* trigonal cobalt bismuth oxide Co2BiO6 (#162), (11-20) facet, 4.9 Å slab: PBEsol+DMFT electronic heat capacity coefficient γ 76.509 mJ/(mol K²)
* trigonal yttrium chromium oxide YCr2O6 (#162): PBEsol+DMFT electronic heat capacity coefficient γ 100.80 mJ/(mol K²)
* trigonal lanthanum rhodium oxide LaRh2O6 (#162), +2.4% equibiaxial strain in (10-10): PBEsol+DMFT electronic heat capacity coefficient γ 61.812 mJ/(mol K²)
* Ni6CuAgAl4 (I4/mmm): PBEsol+DMFT electronic heat capacity coefficient γ 14.88 mJ/(mol K²)
* Ag2TiInO4 (C2/m), on the lattice of Ag2CrInO4: PBEsol+DMFT electronic heat capacity coefficient γ 53.632 mJ/(mol K²)
* trigonal CoAu2AgIn intermetallic (#156): PBEsol+DMFT electronic heat capacity coefficient γ 38.985 mJ/(mol K²)
* V2Pt2Se5Te3 (P3m1), on the lattice of Ta2Pt2Se5Te3: PBEsol+DMFT electronic heat capacity coefficient γ 72.89 mJ/(mol K²)
* tetragonal PdAu2In intermetallic (#119): PBEsol+DMFT electronic heat capacity coefficient γ 3.428 mJ/(mol K²)
* orthorhombic niobium tungsten molybdenum sulfide NbW2MoS8 (#25), under +2.4% shear between [001] and [100]: PBEsol+DMFT electronic heat capacity coefficient γ 6.80 mJ/(mol K²)
* hexagonal tungsten ruthenium boride WRuB4 (#187), (11-20) facet, 8.7 Å slab: PBEsol+DMFT electronic heat capacity coefficient γ 6.084 mJ/(mol K²)
* tetragonal Co4Ni3 intermetallic (#139): PBEsol+DMFT electronic heat capacity coefficient γ 121.94 mJ/(mol K²)
* rhombohedral copper nickel tin antimonide Cu4Ni2Sn3Sb3 (#155), +1% equibiaxial strain in (11-20): PBEsol+DMFT electronic heat capacity coefficient γ 13.06 mJ/(mol K²)
* orthorhombic molybdenum selenide MoSe2 (#58): PBEsol+DMFT electronic heat capacity coefficient γ 3.801 mJ/(mol K²)
* tetragonal CoPdZn2 intermetallic (#123): PBEsol+DMFT electronic heat capacity coefficient γ 7.024 mJ/(mol K²)
* cubic yttrium titanium oxide Y3TiO (#221), using the Y3ZrO cell parameters: PBEsol+DMFT electronic heat capacity coefficient γ 22.280 mJ/(mol K²)
* tetragonal NbZn2Al intermetallic (#123): PBEsol+DMFT electronic heat capacity coefficient γ 2.384 mJ/(mol K²)
* lacunar spinel V4GeSe8 (F-43m), (001) surface, 10.0 Å film: PBEsol+DMFT electronic heat capacity coefficient γ 103.25 mJ/(mol K²)
* tetragonal Mo2RuIr5Al4 intermetallic (#139): PBEsol+DMFT electronic heat capacity coefficient γ 8.32 mJ/(mol K²)
* tetragonal Sc3IrRhPb intermetallic (#139), I4/mmm ordered phase, 100% dissimilar pairs: PBEsol+DMFT electronic heat capacity coefficient γ 8.652 mJ/(mol K²)
* cubic ScHfRuPt intermetallic (#216): PBEsol+DMFT electronic heat capacity coefficient γ 6.764 mJ/(mol K²)
* L12 TaRh3 (Pm-3m), (111) surface, 6.7 Å film: PBEsol+DMFT electronic heat capacity coefficient γ 11.732 mJ/(mol K²)
* monoclinic CoCu5 intermetallic (#12), using the CoNi5 cell parameters: PBEsol+DMFT electronic heat capacity coefficient γ 16.008 mJ/(mol K²)
* orthorhombic Zr2CrPt intermetallic (#65): PBEsol+DMFT electronic heat capacity coefficient γ 13.544 mJ/(mol K²)
* Ru2ZnGa (I4/mmm), on the lattice of Fe2ZnGa: PBEsol+DMFT electronic heat capacity coefficient γ 11.820 mJ/(mol K²)
* tetragonal hafnium titanium telluride HfTiTe4 (#119): PBEsol+DMFT electronic heat capacity coefficient γ 5.418 mJ/(mol K²)
* monoclinic Ni5S5O3 (#8): PBEsol+DMFT electronic heat capacity coefficient γ 27.24 mJ/(mol K²)
* cubic ZrMnCoSn intermetallic (#216): PBEsol+DMFT electronic heat capacity coefficient γ 4.312 mJ/(mol K²)
* VNiBi (P63/mmc): PBEsol+DMFT (remark: not the ground state) electronic heat capacity coefficient γ 28.719 mJ/(mol K²)
* tetragonal La2Ni2Ga intermetallic (#127), (100) facet, 3.6 Å slab: PBEsol+DMFT electronic heat capacity coefficient γ 9.825 mJ/(mol K²)
* orthorhombic hafnium titanium chromium nitride Hf2TiCrN4 (#74), Imma ordered phase, 46% dissimilar pairs: PBEsol+DMFT electronic heat capacity coefficient γ 25.808 mJ/(mol K²)
* rhombohedral BaLa2Co intermetallic (#160): PBEsol+DMFT electronic heat capacity coefficient γ 9.380 mJ/(mol K²)
* trigonal Hf2NbSe3Te3 (#156): PBEsol+DMFT electronic heat capacity coefficient γ 12.096 mJ/(mol K²)